Calculated properties

Ba2CoAgN in P4/mmm by r2SCAN → near-Fermi-level density of states (DOS, window half-width ≈ 0.2 eV) 0.450 states/eV per atom
C1 Hf1 In1 Ta1 in P-6m2, hexagonal, keeping the TaNbInC lattice by HSE03 → near-Fermi-level density of states (DOS, window half-width ≈ 0.2 eV) 0.263 states/eV per atom
Pt1 Ta1 in P4/mmm, tetragonal by r2SCAN → near-Fermi-level density of states (DOS, window half-width ≈ 0.2 eV) 0.510 states/eV per atom, ⟨vF⟩ 6.648 10⁵ m/s, direction-averaged ωp 6.574 eV, Drude plasma frequency for light polarized in the basal plane 6.739 eV, ħω_p,c 6.232 eV, ρ0λ averaged over transport directions 8.824 10⁻¹⁶ Ω m²
Co1 Fe2 Si1 in F-43m, cubic, keeping the Fe2CoGe lattice by AM05 → near-Fermi-level density of states (DOS, window half-width ≈ 0.2 eV) 0.477 states/eV per atom, ⟨vF⟩ 3.591 10⁵ m/s, DOS spin polarization near EF 33.67 %, maximum atom-resolved spin moment 2.633 μB
VPtS3Te in P3m1 by rVV10 → near-Fermi-level density of states (DOS, window half-width ≈ 0.2 eV) 0.416 states/eV per atom, DOS spin polarization near EF 83.22 %, polycrystalline shear modulus in the Voigt-Reuss-Hill approximation 19.46 GPa, aggregate Young's modulus Y (VRH) 50.63 GPa, C11 114.1 GPa, C12 50.18 GPa
Ir1 Pb2 in Fm-3m, cubic by BEEF-vdW → near-Fermi-level density of states (DOS, window half-width ≈ 0.2 eV) 0.458 states/eV per atom, ⟨vF⟩ 7.080 10⁵ m/s, polycrystalline shear modulus in the Voigt-Reuss-Hill approximation 23.26 GPa, aggregate Young's modulus Y (VRH) 63.17 GPa, C11 119.6 GPa, C12 51.55 GPa
Cr2 Hf4 Ir1 Rh1 in P4/mmm, tetragonal by WC → near-Fermi-level density of states (DOS, window half-width ≈ 0.2 eV) 0.770 states/eV per atom, DOS spin polarization near EF -37.97 %, maximum atom-resolved spin moment 0.949 μB
Na2Hg2CaBi2 in R-3m, +2% biaxial strain in the (0001) plane, other dimensions held by TM → near-Fermi-level density of states (DOS, window half-width ≈ 0.2 eV) 0.352 states/eV per atom